First-principles data

| compound | symmetry | functional | result |
|---|---|---|---|
| Al₂N₄Sn₃ | P3m1, #156 | r2SCAN+rVV10 | volume of the unit cell 1221 Å³; number of atoms in the cell 72 |
| TiP | F-43m | r²SCAN | volume of the unit cell 169.8 Å³; number of atoms in the cell 8 |
| CuFrNpTe₃ | Cmmm, #65 | r2SCAN+rVV10 | volume of the unit cell 859.4 Å³; number of formula units Z 4 |
| HgIn4P4S | R3m | HSE06 | volume of the unit cell (hexagonal axes) 772.5 Å³; number of formula units Z 3; volume per atom 25.75 Å³ |